[r²SCAN] CaRh6In5 (Cmmm): elastic constant (C44) = 81.0 GPa, elastic constant (C55) = 78.8 GPa, elastic constant (C66) = 54.7 GPa
[r²SCAN] PtNi₂ (#71): elastic constant (C11) = 369 GPa, elastic constant (C12) = 177 GPa, elastic constant (C13) = 147 GPa, elastic constant (C22) = 278 GPa, elastic constant (C23) = 198 GPa, elastic constant (C33) = 371 GPa
[r²SCAN] BiPd₆Fe (#225): elastic constant (C11) = 214 GPa, elastic constant (C12) = 137 GPa, elastic constant (C44) = 74.4 GPa
[r²SCAN] paracostibite CoSbS: elastic constant (C11) = 269 GPa, elastic constant (C12) = 52.8 GPa, elastic constant (C13) = 46.6 GPa, elastic constant (C22) = 274 GPa, elastic constant (C23) = 44.6 GPa, elastic constant (C33) = 270 GPa
[r2SCAN+rVV10] C₁₁H₁₁CdN₃O₈ (#2): elastic constant (C44) = 9.9 GPa, elastic constant (C55) = 11.7 GPa, elastic constant (C66) = 20.5 GPa, elastic constant (C14) = 3.3 GPa, elastic constant (C15) = -0.5 GPa, elastic constant (C16) = -16.1 GPa
[r2SCAN+rVV10] CaSrSe₂ (#123): elastic constant (C11) = 91.8 GPa, elastic constant (C12) = 40.8 GPa, elastic constant (C13) = 16.6 GPa, elastic constant (C33) = 117 GPa, elastic constant (C44) = 25.5 GPa, elastic constant (C66) = 49.6 GPa
[r2SCAN+rVV10] Nb₂CaF₁₂ (#5): elastic constant (C46) = -3.7 GPa
[r²SCAN] Nb₂ScC₃ (#62): elastic constant (C11) = 521 GPa, elastic constant (C12) = 120 GPa, elastic constant (C13) = 152 GPa, elastic constant (C22) = 563 GPa, elastic constant (C23) = 117 GPa, elastic constant (C33) = 529 GPa
[r²SCAN] TiAsS (#71): elastic constant (C44) = 60.8 GPa, elastic constant (C55) = 97.5 GPa, elastic constant (C66) = 66.1 GPa
[r²SCAN] Rh₃Co₃W₂ (#6): elastic constant (C46) = 1.9 GPa
[r2SCAN+U] alpha-FeO₂H: elastic constant (C44) = 59.3 GPa, elastic constant (C55) = 68.1 GPa, elastic constant (C66) = 77.4 GPa
[r2SCAN+rVV10] C₁₃H₁₂N₂O₃ (#2): elastic constant (C44) = 8.6 GPa, elastic constant (C55) = 9.6 GPa, elastic constant (C66) = 8.4 GPa, elastic constant (C14) = -1.0 GPa, elastic constant (C15) = 2.2 GPa, elastic constant (C16) = 1.6 GPa
[r²SCAN] HfAg₆F₁₂ (#148): elastic constant (C15) = -1.2 GPa
[r²SCAN] Ni₅Mo (#189): elastic constant (C11) = 383 GPa, elastic constant (C12) = 200 GPa, elastic constant (C13) = 166 GPa, elastic constant (C33) = 355 GPa, elastic constant (C44) = 58.9 GPa
[r²SCAN] Ti₂NiTe₄ (#12): elastic constant (C11) = 97.0 GPa, elastic constant (C12) = 20.6 GPa, elastic constant (C13) = 23.6 GPa, elastic constant (C22) = 98.6 GPa, elastic constant (C23) = 29.3 GPa, elastic constant (C33) = 82.0 GPa
[r²SCAN] Zn₁₀ScLa (#47): elastic constant (C44) = 30.5 GPa, elastic constant (C55) = 56.3 GPa, elastic constant (C66) = 64.3 GPa
[r2SCAN+U+rVV10] CoBr₂·4H₂O (#14): elastic constant (C44) = 9.5 GPa, elastic constant (C55) = 15.4 GPa, elastic constant (C66) = 5.4 GPa, elastic constant (C15) = 0.9 GPa, elastic constant (C25) = 1.1 GPa, elastic constant (C35) = 5.0 GPa
[r²SCAN] Zr₃PdS₆ (#148): elastic constant (C15) = -6.8 GPa
[r²SCAN] Al₄FeMg (#51): elastic constant (C11) = 198 GPa, elastic constant (C12) = 67.9 GPa, elastic constant (C13) = 37.8 GPa, elastic constant (C22) = 76.8 GPa, elastic constant (C23) = 74.5 GPa, elastic constant (C33) = 165 GPa
[r²SCAN] TlLi₂ (#63): elastic constant (C44) = 38.1 GPa, elastic constant (C55) = 5.7 GPa, elastic constant (C66) = 32.4 GPa
[r2SCAN+rVV10] SnMnBaS₄ (#43): elastic constant (C11) = 65.1 GPa, elastic constant (C12) = 24.7 GPa, elastic constant (C13) = 23.2 GPa, elastic constant (C22) = 48.1 GPa, elastic constant (C23) = 27.1 GPa, elastic constant (C33) = 74.6 GPa
[r²SCAN] CuHf₂Sb₃ (#115): elastic constant (C11) = 156 GPa, elastic constant (C12) = 75.9 GPa, elastic constant (C13) = 68.7 GPa, elastic constant (C33) = 177 GPa, elastic constant (C44) = 40.5 GPa, elastic constant (C66) = 91.4 GPa
[r²SCAN] AuPt₂Sr₃ (#65): elastic constant (C44) = 23.9 GPa, elastic constant (C55) = 22.7 GPa, elastic constant (C66) = 25.7 GPa
[r²SCAN] AlInMgSc (#47): elastic constant (C11) = 137 GPa, elastic constant (C12) = 39.9 GPa, elastic constant (C13) = 45.7 GPa, elastic constant (C22) = 134 GPa, elastic constant (C23) = 27.3 GPa, elastic constant (C33) = 135 GPa